Calculated properties

Sc$_8$CS$_4$ (R$\bar{3}$m, #166), V$_{S}^{0}$ center (site 2 of 2), 26-atom cell, μ$_i$ = μ$_i$(pure element); r2SCAN; defect formation energy: 4.96 eV
CaLa$_2$Zn$_3$ (P4/mmm, #123), V$_{Ca}^{0}$ center, 24-atom cell, μ$_i$ = μ$_i$(pure element); PBEsol; defect formation energy: 2.07 eV
Sr$_5$Nb$_5$O$_{17}$ (Pnnm, #58), V$_{Nb}^{0}$ center, Nb-rich growth conditions, 2c site at fractional coordinates (0, 0.5, 0); r2SCAN; defect formation energy: 3.03 eV
MgGa (I4$_1$/a, #88), V$_{Mg}^{0}$ center, Mg-rich conditions; r2SCAN; defect formation energy: 0.92 eV
Sc7Ge2Te2 (Imm2), neutral Te-on-Ge antisite, 33-atom cell, from the pure elements; r2SCAN; defect formation energy: -0.04 eV
In$_5$NP$_2$As$_2$ (Cm, #8), V$_{In}^{0}$ center (site 3 of 5), 30-atom cell, μ$_i$ = μ$_i$(pure element); r²SCAN+D3(BJ)-ATM (remark: doubtful: it includes the strain energy of another functional's geometry); defect formation energy: 3.30 eV
Ga3AsSb2 (Pmm2), neutral Sb vacancy (site 2 of 3), 24-atom cell, from the pure elements; r2SCAN; defect formation energy: 2.98 eV
Co3Ni5 (Pmm2), neutral Co-on-Ni antisite (site 5 of 5), 32-atom cell, Co-rich; LDA (remark: doubtful: it includes the strain energy of another functional's geometry); defect formation energy: 0.00 eV
Sr$_2$AgGeSi$_2$ (Fmmm, #69), Ge$_{Si}^{0}$ center, 24-atom cell, μ$_i$ = μ$_i$(pure element); HSE06 (remark: doubtful: it includes the strain energy of another functional's geometry); defect formation energy: -0.13 eV
RbBrCl2 (P63/mmc), neutral Rb vacancy, 32-atom cell, from the pure elements; BEEF-vdW (remark: doubtful: it includes the strain energy of another functional's geometry); defect formation energy: 4.89 eV
Zr2MoB6 (P6/mmm), neutral B interstitial, 27-atom cell, from the pure elements; HSE06 (remark: doubtful: it includes the strain energy of another functional's geometry); defect formation energy: 4.37 eV
La$_2$NiO$_3$F$_2$ (Cccm, #66), V$_{F}^{0}$ center, F-rich conditions; r²SCAN+U; defect formation energy: 5.57 eV
Zn15GeS16 (I-43m), neutral Zn vacancy, Zn-rich; r2SCAN; defect formation energy: 1.51 eV
keutschite (AgCu$_2$AsS$_4$), S$_{As}^{0}$ center, 40-atom cell, μ$_i$ = μ$_i$(pure element); HSE06 (remark: doubtful: it includes the strain energy of another functional's geometry); defect formation energy: 2.88 eV
ZrMnSi (Pnma, #62), V$_{Zr}^{0}$ center, Zr-rich conditions; r2SCAN; defect formation energy: 4.32 eV
rhombohedral RbLaTl2I6 (R3), neutral lanthanum-on-thallium antisite defect (site 1 of 2), 30-atom cell, from the pure elements; SevenNet-l3i5 (machine-learned potential); defect formation energy: -1.22 eV
Fe$_{14}$CoPt (Pm$\bar{3}$m, #221), V$_{Fe}^{0}$ center (site 2 of 3), 32-atom cell, μ$_i$ = μ$_i$(pure element); GAM (remark: doubtful: it includes the strain energy of another functional's geometry); defect formation energy: 2.79 eV
SrZn$_3$Ga$_2$ (P6/mmm, #191), V$_{Ga}^{0}$ center, 36-atom cell, μ$_i$ = μ$_i$(pure element); PBEsol (remark: doubtful); defect formation energy: 0.42 eV
HgCd$_5$O$_6$ (C2/m, #12), V$_{Hg}^{0}$ center, Hg-rich conditions; r2SCAN; defect formation energy: 2.27 eV
SrCaIr$_2$Si$_2$ (P4mm, #99), V$_{Ir}^{0}$ center, 24-atom cell, μ$_i$ = μ$_i$(pure element); optB88-vdW (remark: doubtful: it includes the strain energy of another functional's geometry); defect formation energy: 2.18 eV
Cd$_3$ZnSTe$_3$ (Amm2, #38), V$_{Zn}^{0}$ center, 32-atom cell, μ$_i$ = μ$_i$(pure element); HSE06 (remark: doubtful: it includes the strain energy of another functional's geometry); defect formation energy: 2.69 eV
MgLa$_2$Zn (Fm$\bar{3}$m, #225), Zn$_{Mg}^{0}$ center, 32-atom cell, μ$_i$ = μ$_i$(pure element); PET-OMat-S (machine-learned potential); defect formation energy: -0.65 eV
La$_2$Sc$_2$In$_2$O (I4/mmm, #139), V$_{O}^{0}$ center, 35-atom cell, μ$_i$ = μ$_i$(pure element); MACE-MPA-0 (machine-learned potential); defect formation energy: 6.49 eV
LiZn$_2$AlO$_4$ (I$\bar{4}$2m, #121), Li$_{Al}^{0}$ center, 40-atom cell, μ$_i$ = μ$_i$(pure element); r²SCAN+D3(BJ)-ATM; defect formation energy: 7.85 eV